Computed values

[r2SCAN+U] orthorhombic Mn₂InO₅ (#55): effective electron mass in the c direction = 0.73 m_0, me* along b = 4.3 m_0
[r2SCAN with HSE06 band edges] monoclinic barium bismuthate (#12), H at an interstitial site (Hᵢ), at the defect's most favorable μ limit (remark: further charges may be stable): midgap formation energy = 0.62 eV
[r2SCAN] orthorhombic La₂Pt₅Zn₃ (#72): (ρλ)_max (worst transport axis) = 44.3 ×10⁻¹⁶ Ω m²
[r2SCAN] hexagonal Sr₇H₁₂Br₂ (#174): convex hull distance ΔE_hull = 0.0 meV atom⁻¹, E_coh per atom = 3.00 eV/atom, calculated density = 3.73 g/cm^3